Computed values

compound & symmetry & functional & remark & result \\
\hline
Sn$_2$Pd$_4$K$_2$Cs & Fmm2, No. 42 & GGA-PBEsol & - & Wulff area fraction of the main facet family 70 %; equilibrium crystal shape (ECS) flatness 4.25; elongation of the Wulff shape 1.1; sphericity (Wulff construction) 0.64; E$_f$ of a 5 nm nanoparticle -0.260 eV per atom \\
Rh$_2$YCa & P4/mmm, No. 123 & r²SCAN+rVV10 & 33% if the elements aren't told apart & Wulff area fraction of the main facet family 21 % \\